DFT results

hexagonal InSb (space group P6_3/mmc) (at p = 1 GPa) was studied in WC (remark: doubtful), where its avg. Fermi velocity vF equals 8.811 10⁵ m/s.
Within LDA, tetragonal TiSi (space group P4/mmm) (in the TiAl lattice) is found to have an avg. Fermi velocity vF of 4.504 10⁵ m/s.
Within r2SCAN, 1T-PdSe2 (space group P-3m1) (remark: doubtful) is found to have an avg. Fermi velocity vF of 4.972 10⁵ m/s.
Within LDA, hcp Ba (starting from the Cmcm structure) (remark: doubtful) is found to have an avg. Fermi velocity vF of 2.804 10⁵ m/s.
Within LDA, orthorhombic MoNi (space group Pmma) (in the MoRh lattice) (remark: doubtful) is found to have an avg. Fermi velocity vF of 2.893 10⁵ m/s.
ZrTiLiIn (space group P4mm) was studied in HSE06 (remark: doubtful), where its avg. Fermi velocity vF equals 3.086 10⁵ m/s.
rhombohedral ordered ScTe0.5S0.5 (space group R3m) ((11-20) plane strained biaxially by +2%) was studied in BEEF-vdW, where its avg. Fermi velocity vF equals 2.525 10⁵ m/s, its total energy per atom referenced to zero strain equals 8.037 meV per atom and its ⟨σ∥⟩ (tension positive) equals 3.000 GPa.
orthorhombic Zr2MgAl (space group Cmmm) (in the Zr2ZnAl lattice) was studied in WC (remark: doubtful), where its avg. Fermi velocity vF equals 3.236 10⁵ m/s.